Calculations on Li3PSe3S in Cm, monoclinic with PET-OMat-S+D3(BJ) (machine-learned potential) yield a unit cell volume (Z = 2) of 335.1 Å³. Calculations on Mn2FeCa4C5 in C2/m, monoclinic with PET-OMat-S (machine-learned potential) yield a volume of the conventional unit cell (Z = 2) of 395.0 Å³. Calculations on PrV2Al20 in Fd-3m with DFT-r2SCAN yield a cell volume V (184 atoms) of 3027 Å³. With r²SCAN+rVV10, we obtain for YSr3O4 in P2/c, monoclinic a unit cell volume of 254.7 Å³, a number of atoms in the cell of 16 and a volume per atom of 15.92 Å³. Calculations on SnCd2SeTe2 in Immm, orthorhombic with DFT-PBEsol yield a unit cell volume of 319.2 Å³, a number of formula units Z of 2 and a volume per atom of 26.60 Å³. With HSE12s, we obtain for Ni4ZrHfB4 in Cmmm, orthorhombic a unit cell volume (20 atoms) of 201.8 Å³. With DFT-r2SCAN, we obtain for PtNi2Sc4 in R-3m, rhombohedral a volume of the unit cell (hexagonal axes) of 377.4 Å³, a number of formula units Z of 3 and a volume per atom of 17.97 Å³. Calculations on ZnSr2PAs in P2_1/m, monoclinic with DFT-r2SCAN yield a unit cell volume (Z = 2) of 278.4 Å³ and a volume per atom of 27.84 Å³. With DFT-PBEsol, we obtain for Sn2NiCuAg4 in Pm, monoclinic a volume of the unit cell (8 atoms) of 132.0 Å³ and a volume per atom of 16.50 Å³. With DFT-r2SCAN, we obtain for Lu2BiAsO8 in C2 a unit cell volume of 289.7 Å³ and a number of atoms in the cell of 24. With DFT-PBEsol, we obtain for Cu3AsS4 in P-43m, cubic a volume of the conventional unit cell (Z = 1) of 144.2 Å³. With r²SCAN+rVV10, we obtain for antifluorite K2Se in Fm-3m a unit cell volume of 443.9 Å³ and a number of atoms in the cell of 12. With DFT-r2SCAN, we obtain for HfSiC2 in P6_3mc, hexagonal a unit cell volume (8 atoms) of 104.9 Å³. With BEEF-vdW, we obtain for Fe2Pt5Mn in I4/mmm, tetragonal (remark: not the ground state) a unit cell volume of 240.0 Å³ and a number of atoms in the cell of 16. With MACE-MPA-0 (machine-learned potential), we obtain for MnFePtCo in Imm2 a volume of the unit cell (Z = 2) of 103.7 Å³. With DFT-r2SCAN, we obtain for VCo2Zn in Fm-3m a volume of the conventional unit cell (16 atoms) of 186.4 Å³. Calculations on MoV4Ni2O15 in C2/m, monoclinic with r²SCAN+U+rVV10 yield a unit cell volume of 979.4 Å³ and a number of formula units Z of 4. With DFT-PBEsol, we obtain for Zn6Mg2CaSr7 in Fmm2, orthorhombic a unit cell volume of 1854 Å³ and a number of formula units Z of 4. With DFT-r2SCAN, we obtain for ReB2 in R-3m a cell volume (hexagonal axes) of 82.17 Å³ and a number of atoms in the cell of 9. With PET-OMat-S (machine-learned potential), we obtain for Ta2MgCaN4 in I-4m2, tetragonal a unit-cell volume (16 atoms) of 179.1 Å³. With MACE-MPA-0 (machine-learned potential), we obtain for CsVTeSe2 in P-1 a unit cell volume (10 atoms) of 356.4 Å³ and a volume per atom of 35.64 Å³. With DFT-r2SCAN, we obtain for Ni7Mn2Ho3 in R-3m, rhombohedral a unit-cell volume (hexagonal axes) of 526.3 Å³ and a number of formula units Z of 3. With DFT-PBEsol, we obtain for Ca6As2Cl3Br3 in P-4m2 a cell volume V (14 atoms) of 384.7 Å³. With DFT-r2SCAN, we obtain for Tl3BS3 in P2_1/m, monoclinic a cell volume (14 atoms) of 364.3 Å³ and a volume per atom of 26.02 Å³. With AM05, we obtain for PbS2 in P4/nmm, tetragonal a volume of the unit cell (6 atoms) of 129.6 Å³. With WC, we obtain for GaPdPt2 in P4/mmm, tetragonal a unit cell volume (4 atoms) of 59.03 Å³. With r²SCAN+D3(BJ)-ATM, we obtain for InAl3Zn2O8 in R-3m, rhombohedral a unit-cell volume (hexagonal axes) of 426.7 Å³ and a number of atoms in the cell of 42. With DFT-r2SCAN, we obtain for NiAs-type CoSe in P63/mmc a cell volume (Z = 2) of 62.64 Å³. With DFT-r2SCAN, we obtain for Y3Al4 in Immm a unit-cell volume of 322.8 Å³ and a number of formula units Z of 2. Calculations on NbRuIn2Sn3 in R3m with DFT-r2SCAN yield a cell volume V (hexagonal axes) of 1427 Å³ and a number of formula units Z of 9. Calculations on VReGa8 in Pm-3m with DFT-r2SCAN yield a unit-cell volume of 188.6 Å³ and a number of atoms in the cell of 10. Calculations on V3CrPb4O13 in R3m, rhombohedral with PBE+U yield a volume of the conventional unit cell (hexagonal axes, 63 atoms) of 820.9 Å³ and a volume per atom of 13.03 Å³.